Calculated properties

With r²SCAN, we obtain for NdAl2Ge2 (space group No. 164) an E_hull of 0.0 meV/atom, an electronic density of states at the Fermi level N(EF) of 0.31 per eV per atom, a γ_band of 3.70 mJ/(mol K²) and a calculated density of 5.25 g/cc.
With r²SCAN, we obtain for ordered Hf0.5Zr0.5Pt3 (space group No. 123) an E_hull of 10 meV/atom, a cohesion energy of 6.89 eV/atom, an electronic density of states at the Fermi level N(EF) of 0.06 per eV per atom, a γ_band of 0.60 mJ/(mol K²), a calculated density of 18.48 g/cc and a heat of formation with spin-orbit effects included of -1.096 eV/atom.
With r²SCAN, we obtain for Ti6AlAs2 (space group No. 189) an E_hull of 38 meV/atom, a cohesion energy of 4.86 eV/atom, an electronic density of states at the Fermi level N(EF) of 0.36 per eV per atom, a γ_band of 7.74 mJ/(mol K²) and a calculated density of 5.24 g/cc.
Calculations on Sr2Cu3GaAl4 (space group No. 115) with r²SCAN yield an E_hull of 98 meV/atom, a cohesion energy of 3.53 eV/atom, an electronic density of states at the Fermi level N(EF) of 0.42 per eV per atom, a γ_band of 9.9 mJ/(mol K²) and a calculated density of 4.62 g/cc.
With r2SCAN+rVV10, we obtain for ordered PdTe1.6Se0.4 (space group No. 8) an E_hull of 5 meV/atom, a cohesion energy of 3.52 eV/atom, an electronic density of states at the Fermi level N(EF) of 0.43 per eV per atom, a γ_band of 3.06 mJ/(mol K²), a calculated density of 8.05 g/cc and a heat of formation with spin-orbit effects included of -0.336 eV/atom.
With r²SCAN, we obtain for Zr3Ni2Zn3 (space group No. 189) an E_hull of 57 meV/atom, a cohesion energy of 4.21 eV/atom, an electronic density of states at the Fermi level N(EF) of 0.84 per eV per atom, a γ_band of 15.84 mJ/(mol K²) and a calculated density of 7.30 g/cc.
Calculations on Ba4CaSn3O12 (space group No. 229) with r²SCAN yield an E_hull of 83 meV/atom, a cohesion energy of 5.10 eV/atom, an electronic density of states at the Fermi level N(EF) of 0.49 per eV per atom, a γ_band of 23.4 mJ/(mol K²), a calculated density of 6.29 g/cc and a heat of formation with spin-orbit effects included of -2.396 eV/atom.
Calculations on La5MgCu4 (space group No. 123) with r²SCAN yield an E_hull of 48 meV/atom, a cohesion energy of 3.80 eV/atom, an electronic density of states at the Fermi level N(EF) of 0.84 per eV per atom, a γ_band of 19.9 mJ/(mol K²) and a calculated density of 6.29 g/cc.